Crystal, Space group, Method, Remark, Result
rhombohedral Ti-Pt-Al compound Ti2Pt6Al7, #148, r2SCAN, -, unit cell volume (hexagonal axes) 737.6 Å³; number of formula units Z 3
triclinic Ca2P2F13Cl, #2, r2SCAN, -, unit cell volume 474.8 Å³; number of atoms in the cell 36
monoclinic RbInS2 (rubidium indium sulfide), #15, r2SCAN+D4, -, unit cell volume 1903 Å³; number of atoms in the cell 64
Hg2NbCl7, Cc, r2SCAN+rVV10, -, unit cell volume 1065 Å³; number of atoms in the cell 40
tetragonal Pt-Ag compound PtAg8, #139, r2SCAN, -, unit cell volume (Z = 2) 305.5 Å³
trigonal In6N3PAs2, #156, PBEsol, -, unit cell volume (Z = 2) 499.9 Å³
orthorhombic Hg4PbSeTe4, #44, PET-OMat-S (machine-learned potential), -, unit cell volume 756.7 Å³; number of formula units Z 2
monoclinic Ga3AsTeSe2, #8, r2SCAN+rVV10, -, unit cell volume (Z = 2) 356.3 Å³
rhombohedral rhodium aluminide, #166, PET-OMat-S (machine-learned potential), -, "unit cell volume (hexagonal axes, 6 atoms) 85.42 Å³"
trigonal In2NAs, #156, vdW-DF, -, unit cell volume (4 atoms) 95.64 Å³; volume per atom 23.91 Å³
rhombohedral SnSb2Te4, #166, r2SCAN+rVV10, -, "unit cell volume (hexagonal axes, Z = 3) 682.7 Å³"
rock-salt LaSe, Fm-3m, PBEsol, -, unit cell volume (Z = 4) 218.1 Å³
orthorhombic Be4Te3Se, #38, r2SCAN, -, unit cell volume 356.2 Å³; number of atoms in the cell 16; volume per atom 22.26 Å³
TaWRu, Amm2, PBEsol, -, unit cell volume (Z = 4) 187.1 Å³; volume per atom 15.59 Å³
rhombohedral AlGaNP, #160, PBE, -, "unit cell volume (hexagonal axes, 12 atoms) 191.3 Å³"
CdUO4, Cmmm, r2SCAN, -, unit cell volume 171.0 Å³; number of atoms in the cell 12
orthorhombic PtNi5Si3 (platinum nickel silicide), #38, PET-OMat-S (machine-learned potential), doubtful: it relaxed to a cell whose proportions differ from the given one's by over 8%, unit cell volume (Z = 2) 215.9 Å³
cubic aluminum niobate, #216, BLYP, -, unit cell volume 587.3 Å³; number of atoms in the cell 24; volume per atom 24.47 Å³
orthorhombic Tl2Cu3Se4 (thallium copper selenide), #69, PBEsol, -, unit cell volume 777.7 Å³; number of atoms in the cell 36; volume per atom 21.60 Å³
cubic HfMnRhGe (hafnium manganese rhodium germanide), #216, SevenNet-l3i5 (machine-learned potential), -, unit cell volume (16 atoms) 236.8 Å³
monoclinic Ca12P5N2, #12, r2SCAN+rVV10, -, unit cell volume 976.2 Å³; number of formula units Z 2
orthorhombic silver aluminate, -, r2SCAN, -, unit cell volume (16 atoms) 203.7 Å³
hexagonal SrKCO3F, #187, r2SCAN, -, unit cell volume (Z = 1) 112.3 Å³
tetragonal NbBaNO2, #99, rSCAN, -, unit cell volume 73.60 Å³; number of atoms in the cell 5